DFT results

Formula & Space group & Method & Result \\
\hline
In$_5$PAs$_4$ & I4/mmm & PET-OMat-S (machine-learned potential) & cell volume V 465.5 Å³; number of formula units Z 2 \\
zirconium molybdenum nitride ZrMo$_2$N$_3$ & C2/m & PBE & volume of the conventional unit cell (24 atoms) 258.3 Å³ \\
Na$_2$Li$_2$Se$_3$S & P3m1 & PET-OMat-S (machine-learned potential) & conventional cell volume 178.2 Å³; number of formula units Z 1 \\
scandium copper gallium oxide ScCu$_2$GaO$_4$ & P$\bar{3}$m1 & PBEsol & cell volume (8 atoms) 94.32 Å³ \\
epsilon1-Cu$_3$Ge & - & PBEsol & cell volume 98.02 Å³; number of atoms in the cell 8 \\
SbSI & Pnma & MACE-MPA-0+D3(BJ) (machine-learned potential) & cell volume V 357.0 Å³; number of atoms in the cell 12 \\
intermetallic Co$_2$NiAl$_4$ & R3m & EAM (force field) & unit cell volume (hexagonal axes, Z = 3) 273.6 Å³ \\
CaCr2As2 & I4/mmm & r2SCAN & unit cell volume 194.2 Å³; number of formula units Z 2 \\
PdAl & P213 & MEAM (force field) & cell volume (Z = 4) 108.4 Å³ \\
zinc-blende GaAs & - & PET-OMat-S (machine-learned potential) & volume of the conventional unit cell (Z = 4) 190.6 Å³ \\
LiMgAgSn & F-43m & PBEsol & cell volume V 293.6 Å³; number of formula units Z 4 \\
intermetallic ZrPd$_2$Zn & I4/mmm & AM05 & cell volume V (Z = 2) 125.3 Å³ \\